DFT (PBEsol) run on LaNSbZn (R3m, No. 160), with the lattice vectors of LaZnAsN finished: resistivity times mean free path, ρλ (in the basal plane) = 14.14 10⁻¹⁶ Ω m², resistivity times mean free path, ρλ (along c) = 24.84 10⁻¹⁶ Ω m²
CHGNet 0.3.0 (machine-learned potential) run on AsB5PSb3 (R3m, No. 160), (10-10) in-plane biaxial strain of +1.5%, no out-of-plane cell relaxation finished: lowest optical phonon at the zone centre (negative if imaginary) = 47.34 cm⁻¹
r2SCAN meta-GGA run on CrN2 (P63/mmc, No. 194) finished: net moment = 0.00 μB per atom
r2SCAN meta-GGA run on CaO6PtTe (P312, No. 149), temperature: 600 K finished: median free path (heat carriers) = 20 nm, median speed (heat carriers) = 2.8 km/s, median lifetime (heat carriers) = 7.0 ps
HSE06 hybrid DFT run on MnO8RaS2 (C2/m, No. 12) finished: sizes of the largest moments within atomic spheres (Mn) = 4.26 μB
r2SCAN with HSE06 band edges run on 6H-CSi, B_Si, Wyck. 2b, frac. coords. 1/3 2/3 0.17 (remark: further charges may be stable) finished: unpaired electrons (charge 0) = 1, unpaired electrons (charge -1) = 0.00
r2SCAN meta-GGA run on C2SbSeZr4 (P-6m2, No. 187) finished: superconducting temperature at other mu star (0.10) = 3.1 K, superconducting temperature at other mu star (0.16) = 1.2 K
r2SCAN meta-GGA run on Mg3Pd (P63/mmc, No. 194) finished: bulk modulus = 64 GPa
r2SCAN meta-GGA run on CrCu3S4 (P-43m, No. 215), temperature: 600 K finished: median free path (heat carriers) = 47 nm, median speed (heat carriers) = 2.1 km/s, median lifetime (heat carriers) = 21 ps
r2SCAN meta-GGA run on Al5Mn (P-62m, No. 189) finished: net moment = 0.00 μB per atom
PBEsol+D3 run on MgN3O6Rb (R3, No. 146) finished: calculated smallest direct gap = 2.497 eV
r2SCAN meta-GGA run on Ba3CaO6Rh (R-3c, No. 167) finished: net moment = 0.09 μB per atom